First-principles data

Crystal & Space group & Method & Result \\
\hline
LaNiCuGa5 & Imm2 & r²SCAN & magnitude of the Ni quadrupole coupling constant 2.69 MHz; highest nuclear quadrupole resonance frequency of nickel 1.37 MHz; electric field gradient (EFG) Vzz at copper nuclei 1.11 ×10²¹ V/m²; copper electric field gradient (EFG) asymmetry parameter 0.38; magnitude of the Cu quadrupole coupling constant 5.93 MHz; highest nuclear quadrupole resonance frequency of copper 3.04 MHz \\
Sr₂PdScO₆ & P2₁/c, No. 14 & r²SCAN & magnitude of the Sc quadrupole coupling constant 1.21 MHz; highest nuclear quadrupole resonance frequency of scandium 0.253 MHz \\
LaCu2GeSi & I4mm & r²SCAN & magnitude of the Cu quadrupole coupling constant 6.56 MHz; highest nuclear quadrupole resonance frequency of copper 3.29 MHz; electric field gradient (EFG) Vzz at germanium nuclei 6.12 ×10²¹ V/m²; germanium electric field gradient (EFG) asymmetry parameter 0.00; magnitude of the Ge quadrupole coupling constant 29.0 MHz; highest nuclear quadrupole resonance frequency of germanium 4.84 MHz \\
Mg2Pt5CuB2 & P4/mbm & r²SCAN & magnitude of the Cu quadrupole coupling constant 2.26 MHz; highest nuclear quadrupole resonance frequency of copper 1.13 MHz; electric field gradient (EFG) Vzz at boron nuclei -0.58 ×10²¹ V/m²; boron electric field gradient (EFG) asymmetry parameter 0.71; magnitude of the B quadrupole coupling constant 0.571 MHz; highest nuclear quadrupole resonance frequency of boron 0.309 MHz \\